Calculated properties

Mg-Pt-In compound MgPtIn4 (I4/mcm) by r2SCAN meta-GGA (remark: metallic, and in good metals electrons carry most of the heat) → bulk/shear modulus ratio 2.51, longitudinal sound velocity vL 3.60 km s⁻¹, shear-wave speed cs 1.84 km s⁻¹, average elastic wave velocity vm 2.06 km s⁻¹, Debye characteristic temperature 218 K, minimum lattice thermal conductivity κ_min 0.51 W m-1 K-1
LaF2I (R-3m) by rVV10 → lowest ω_opt(Γ) (< 0 if imaginary) 39.91 cm⁻¹
barium scandium arsenide (Ba2ScAs2) (Ibam) by r2SCAN+rVV10 → closest Sc–As contact distance 2.68 Å, closest Ba–As contact distance 3.29 Å
MgIn2SiO6 (R-3) by r2SCAN meta-GGA → volume per atom 10.2 Å3/atom